Simulation summary

According to r2SCAN+U+rVV10, RbVBr$_3$ (P$\bar{3}$c1) has an electron effective mass of 19.00 m_e.
At the r2SCAN meta-GGA level, LaZnGe (P$\bar{6}$m2) shows a daylight transmittance of a 10 nm film of 35 %, a width of the hyperbolic frequency range of 0.00 eV and an avg. Im ε$_{inter}$ for λ from 800 to 2500 nm of 9.3.
At the r2SCAN meta-GGA level, TiV$_2$C$_3$ (C2/m) shows an electric field gradient V$_{zz}$ at Ti of 0.44 ×10²¹ V/m², a (V$_{xx}$ − V$_{yy}$)/V$_{zz}$ at the Ti site of 0.39, a modulus of the titanium nuclear quadrupole coupling e²Qq/h of 2.64 MHz and a frequency of the uppermost Ti NQR line of 0.557 MHz.
At the r2SCAN+rVV10 level, Ba$_3$BiAs (P2$_1$/c) shows a stiffness coefficient c$_{46}$ of 2.3 GPa.
According to r2SCAN meta-GGA, Y$_{12}$Co$_5$Ga (Immm) has a mean Bader effective charge Q$_B$ of Co of -2.04 e and a mean Bader effective charge Q$_B$ of Ga of -2.41 e.
According to r2SCAN+rVV10 with HSE06 band edges, hexagonal Re(0001) on top of rhombohedral Al$_2$O$_3$(0001) (remark: this method failed a lab check: a barrier's change between two metals on one substrate) has an n-type Schottky barrier height of 3.77 eV and a p-type Schottky barrier height of 4.43 eV.
According to r2SCAN+rVV10, hexagonal AuSn(10$\bar{1}$0) on a triclinic HfZrO$_4$(110) [baddeleyite (110)] substrate (remark: this method failed a lab check: work of separation) has a work of interfacial separation of 0.764 J m-2.
According to optB88-vdW, P substituting for O (next to 4 La) in La2Zr2O7 (Fd-3m) (1 in 28) has a total magnetization of the cell of 1 μB and a max. atomic spin moment m$_s$ of 0.535 μB.
At the r2SCAN+rVV10 level, amorphous germanium-antimony-tellurium-selenium (30 at.% Ge, 15 at.% Sb, 18 at.% Te and 37 at.% Se) (remark: a learned potential made the glass) shows a mass density of 5.093 g cm⁻³, a Young's modulus E of 23.176 GPa, an average coordination number Z of 2.773, a bond length (mean) of 2.591 angstrom and an energy of formation ΔE$_f$ of -0.090 eV/atom.
According to PBEsol+DMFT, Sr3Mo2Se7 (I4/mmm) has a maximum dynamically screened moment of a d shell in the paramagnetic state of 1.321 μB, a largest instantaneous d-shell moment m$_{inst}$ of 2.163 μB and a QP mass enhancement of 2.043.
According to r2SCAN meta-GGA, Na2CaHfTe4 (P2/m) (-0.8% biaxial strain in the (001) plane) has an elastic strain energy of 0.879 meV atom⁻¹ and a ⟨σ$_∥$⟩ (tension positive) of -0.582 GPa.
At the HISS level, Sr$_3$NbSn$_2$O$_9$ (P$\bar{3}$m1) (remark: doubtful: a missing or small moment may come from starting with too little spin, or none) shows a calculated band gap of 0.00 eV.
At the r2SCAN+rVV10 level, PbGa$_2$Te$_4$ (Cccm) shows a ρ of 6.40 g cm⁻³, a decomposition energy ΔE$_d$ (compound minus competing phases) of 22 meV atom⁻¹ and an atomisation energy per atom of 3.14 eV/atom.
According to r2SCAN+rVV10, C22H14Cl2F4N6O2Zn (C2) has a number of electrons in occupied 2p states per F atom of 5.3 and an occupied F 2p band centre relative to the VBM of -5.93 eV.
According to r2SCAN meta-GGA, Ta$_2$NiZn$_3$ (P6$_3$/mmc) has a shear modulus of elasticity of 103 GPa, an elastic modulus of 260 GPa, a Poisson's ratio (μ) of 0.26, a ρ of 12.2 g cm⁻³, a bulk modulus of elasticity of 182 GPa and a universal anisotropy of 0.02.
At the r2SCAN meta-GGA level, Sr$_3$Rh$_2$ (Cmmm) shows a volume magnetization μ$_{0M}$ of 0.043 T and a spin polarisation P(E$_F$) of 0.0 %.
According to r2SCAN with HSE06 band edges, the point defect As$_{\mathrm{Si}}$ in Ru$_2$HfSi (Fm$\bar{3}$m) (at the defect's most favorable μ limit) has a defect formation energy at mid-gap of 0.99 eV.
At the HSE06 hybrid DFT level, MgSbAsO$_6$ (P$\bar{3}$1c) shows an electronic part of the relative permittivity (ε$_{el}$) of 3.41, a refractive index of 1.85, a linear birefringence of 0.197, a reflectance in the transparent region below the gap of 0.089 and a high-frequency polarizability α$_∞$ of 10.3 Å³ per formula unit.
At the r2SCAN+rVV10 level, PbHfBr$_6$ (C2/m) shows a hole DOS mass m$_{dh}$ of 2.5 m_e, an effective DOS N$_v$ (T = 300 K) of 9.6e+19 cm^-3 and an energy separation between the two highest valence bands of 0.23 eV.
According to HSEsol+SOC, W$_5$Mo (P$\bar{3}$m1) (using the Ta$_5$Mo cell parameters) has a calculated band gap of 0.00 eV.
At the r2SCAN meta-GGA level, Sc$_8$Ru$_2$Pt (Imm2) shows a (ρλ)_max (worst transport axis) of 57.0 ×10⁻¹⁶ Ω m².
According to r2SCAN meta-GGA, WTa4Sc7NaC9F6 (Cm) has a ρ of 6.88 g cm⁻³, a decomposition energy ΔE$_d$ (compound minus competing phases) of 0 meV atom⁻¹, an atomisation energy per atom of 6.89 eV/atom and a total density of states (TDOS) at E$_F$ of 0.07 per eV per atom.
At the r2SCAN meta-GGA level, the (11$\bar{2}$0) facet of ZnGaAlAs$_2$S (P3m1) shows a surface ionization energy of 5.64 eV.
At the HSE06 hybrid DFT level, SrYAgS$_3$ (Pnma) shows a calculated lowest direct bandgap of 2.67 eV and a calculated band gap including spin-orbit coupling of 2.67 eV.
At the r2SCAN meta-GGA level, CrMo4 (R-3m) shows an electronic DOS in a window of about ±0.2 eV centered on the Fermi energy of 0.608 states/eV per atom.
At the PBE0 level, double perovskite La$_2$MgSnO$_6$ shows a ΔH$_f$ of -2.92 eV/atom.
According to r2SCAN meta-GGA, Li$_2$O$_2$ (P$\bar{6}$2m) (temperature: 300 K) has a third-order anharmonic force in classically sampled thermal configurations as a percent of the harmonic force of 26, a percentage of the inverse lifetime of heat-carrying phonons due to four-phonon collisions of 12 and a percentage of κ$_{lat}$ carried by phonon coherences of 14.
According to r2SCAN+rVV10 with HSE06 band edges, O on S's site in anorpiment (As2S3) (P-1) (site 2i at 0.24 0.38 0.25) has a (0/−2) charge transition level above the VBM of 2.49 eV and a (0/−2) charge transition level below the CBM of 0.15 eV.
According to r2SCAN meta-GGA, Sc2Ir5ZnB2 (P4/mbm) has an avg. Im ε$_{inter}$ for λ from 800 to 2500 nm of 17.
At the r2SCAN+rVV10 level, C6H6S5 (P21/c) shows an energy separation between the two highest valence bands of 0.00 eV.
At the r2SCAN with spin–orbit coupling level, holes in BN (Fmm2) shows a S at carrier concentration 1e+18 cm⁻³ and T = 600 K of 657 μV K⁻¹, a S at carrier concentration 1e+19 cm⁻³ and T = 600 K of 459 μV K⁻¹, a S at carrier concentration 1e+20 cm⁻³ and T = 600 K of 266 μV K⁻¹ and a S at carrier concentration 1e+21 cm⁻³ and T = 600 K of 111 μV K⁻¹.
According to r2SCAN with spin–orbit coupling, holes in Cu$_4$Mo$_5$O$_{17}$ (P$\bar{1}$) (remark: The undoped crystal's own electrons and holes change the coefficient by 10 μV/K or more up to 10¹⁸ per cm³ at 600 K and up to 10²⁰ at 900 K, and the second set's often at heavier doping and lower temperature too. Those values, of which some even have their sign reversed, hang on the gap, and on giving electrons and holes the same relaxation time. r2SCAN usually makes a gap too narrow. HSE06 gives these bands a gap of 1.66 eV; The holes are so heavy that they may hop rather than move in bands, which the calculation assumes) has a S at carrier concentration 1e+18 cm⁻³ and T = 900 K of -171 μV K⁻¹, a S at carrier concentration 1e+19 cm⁻³ and T = 900 K of 69 μV K⁻¹, a S at carrier concentration 1e+20 cm⁻³ and T = 900 K of 381 μV K⁻¹ and a S at carrier concentration 1e+21 cm⁻³ and T = 900 K of 204 μV K⁻¹.